Calculated properties

- SrY3Zn4 [P4/mmm, tetragonal]: DFT (r2SCAN) elastic tensor component C11 103 GPa, elastic tensor component C12 19.4 GPa, elastic tensor component C13 39.6 GPa, elastic tensor component C33 82.9 GPa, elastic tensor component C44 37.3 GPa, elastic tensor component C66 22.6 GPa
- Y2VPO8 [I-4m2, tetragonal], F-on-O substitution (F_{O}) (next to 1 P), 1-in-24 replacement: DD-r2SCANH (remark: doubtful) calculated max. energy gap near EF 3.267 eV
- glassy Zr-P-Ta-Cu (20 at.% P, 19 at.% Ta and 10 at.% Cu, balance Zr): DFT (r2SCAN) (remark: a learned potential made the glass) cv (harmonic, 500 K) 0.260 kJ/(kg K), cv (harmonic, 600 K) 0.262 kJ/(kg K)
- Ba2TiSnO6 [Fm-3m], N on O's site: hybrid DFT (HSE06) (0/+1) charge transition level above the VBM 1.31 eV, (0/+1) charge transition level below the CBM 3.18 eV, (−1/0) charge transition level above the VBM 1.71 eV, (−1/0) charge transition level below the CBM 2.77 eV
- Ca2Ni4CuGe3 [P-4m2, tetragonal], neutral Ni-site vacancy (V_{Ni}) (site 1 of 3), 30-site supercell: hybrid DFT (HSE06) D(E) averaged from about 0.4 eV below to about 0.4 eV above EF 0.447 states/eV per atom
- Al2CO [Pna21]: DFT (r2SCAN) F_vib(50 K) 89 meV/atom, F_vib(100 K) 88 meV/atom, F_vib(200 K) 84 meV/atom, F_vib(298 K) 74 meV/atom, F_vib(600 K) 13 meV/atom, F_vib(1000 K) -122 meV/atom
- Ca2CoWO6 [C2/m]: r2SCAN+U elastic tensor component C44 63.0 GPa, elastic tensor component C55 66.3 GPa, elastic tensor component C66 50.0 GPa, elastic tensor component C15 -16.7 GPa, elastic tensor component C25 -7.0 GPa, elastic tensor component C35 -26.5 GPa
- Sc2Co3Sn [P6_3/mmc, hexagonal]: DFT (r2SCAN) (remark: metallic, and in good metals electrons carry most of the heat) B/G ratio 2.26, longitudinal wave velocity 5.30 km s⁻¹, transverse sound velocity 2.80 km s⁻¹, mean sound speed 3.13 km s⁻¹, θ_Debye 370 K, amorphous limit of the lattice thermal conductivity 0.96 W m-1 K-1